DFT results

PET-OMat-S (machine-learned potential) predicts that monoclinic Zn$_{3}$Hg$_{3}$S$_{4}$Te$_{2}$ (No. 8) has a unit cell volume (Z = 2) of 637.1 Å³. r2SCAN gives orthorhombic Fe$_{5}$MnB$_{3}$ (No. 63) a volume of the unit cell (36 atoms) of 339.5 Å³ and a volume per atom of 9.430 Å³. r2SCAN gives Sr2Ir2In (C2/c) a volume of the conventional unit cell of 497.4 Å³, a number of formula units Z of 4 and a volume per atom of 24.87 Å³. PBEsol gives monoclinic Hg$_{3}$ZnGe$_{2}$Te$_{8}$ (No. 5) a unit cell volume of 870.2 Å³, a number of formula units Z of 2 and a volume per atom of 31.08 Å³.